When gamma-CuI (space group F$\bar{4}$3m) is calculated with r2SCAN, the cell volume V (Z = 4) is 218.5 Å³.

We ran r²SCAN+rVV10 on Dy$_2$NdK$_3$Se$_6$ (space group C2/m) and found that its volume of the conventional unit cell (24 atoms) is 697.9 Å³.

We ran r2SCAN on Ti2NbWAl2 (space group I4mm) and found that its cell volume V (24 atoms) is 390.6 Å³.

When InGa4P3As2 (space group R3m) is calculated with r2SCAN, the unit cell volume (hexagonal axes) is 669.4 Å³ and the number of formula units Z is 3.

When Co3Rh (space group Fm-3m) is calculated with r2SCAN, the cell volume (16 atoms) is 192.5 Å³.

We ran PET-MAD-S 1.6+D3(BJ) (machine-learned potential) on SrSbSe$_2$F (space group P4/nmm) and found that its volume of the unit cell (Z = 2) is 238.8 Å³.

We ran PBEsol on ordered Sn$_{0.5}$Ge$_{0.5}$S$_2$ (space group Cmmm) and found that its unit cell volume is 256.0 Å³ and its number of atoms in the cell is 12.

We ran PBE on Ti$_2$ZrHfO$_8$ (space group Pmmm) and found that its unit cell volume is 142.4 Å³, its number of formula units Z is 1 and its volume per atom is 11.87 Å³.

When NpCs$_2$Se$_3$ (space group C2/m) is calculated with r²SCAN+rVV10, the cell volume V (24 atoms) is 863.5 Å³.

We ran r2SCAN on Zn2TeS (space group Cm) and found that its cell volume V is 568.8 Å³ and its number of formula units Z is 6.

We ran r²SCAN+rVV10 on ordered Mg$_{0.5}$Cd$_{0.5}$S (space group P2$_1$/c) and found that its volume of the unit cell (16 atoms) is 346.7 Å³.

We ran PBE on InY$_2$Ge$_2$ (space group P4/mbm) and found that its volume of the conventional unit cell is 231.6 Å³ and its number of formula units Z is 2.

When fluorite CdF$_2$ (space group Fm$\bar{3}$m) is calculated with PET-OMat-S+D3(BJ) (machine-learned potential), the volume of the conventional unit cell is 162.2 Å³ and the number of atoms in the cell is 12.

When MnO2 (space group P42/m) is calculated with r²SCAN+U, the cell volume V is 250.0 Å³ and the number of formula units Z is 6.

We ran r2SCAN on Ca$_2$SrAsN (space group Pnma) and found that its unit cell volume is 460.4 Å³ and its number of formula units Z is 4.

We ran PBE on SnK$_2$As$_2$S$_6$ (space group P$\bar{3}$) and found that its volume of the unit cell is 295.0 Å³, its number of atoms in the cell is 11 and its volume per atom is 26.82 Å³.

We ran HSE03 on Ti$_6$Zr$_2$HfCN$_2$ (space group Cm) and found that its volume of the unit cell is 364.2 Å³ and its number of atoms in the cell is 24.

When PdMg$_3$P$_2$ (space group P$\bar{4}$m2) is calculated with r2SCAN, the unit cell volume (Z = 1) is 108.2 Å³.

When beta-TiAl$_2$O$_5$ is calculated with PBEsol, the unit-cell volume (Z = 4) is 325.7 Å³.

When NbTi$_3$C$_3$N (space group Pm$\bar{3}$m) is calculated with r2SCAN, the cell volume is 82.32 Å³, the number of formula units Z is 1 and the volume per atom is 10.29 Å³.

We ran r2SCAN on CuIrWNb (space group Pmm2) and found that its conventional cell volume (Z = 1) is 59.28 Å³.

We ran r2SCAN on CrLiO$_2$ (space group Cmcm) and found that its volume of the conventional unit cell is 142.7 Å³ and its number of atoms in the cell is 16.

When SnSi$_5$ (space group P3m1) is calculated with PET-OMat-S (machine-learned potential), the unit cell volume (Z = 1) is 136.1 Å³.

We ran r²SCAN+U on Tc$_2$NiCaO$_6$ (space group R3) and found that its conventional cell volume (hexagonal axes, 30 atoms) is 336.6 Å³.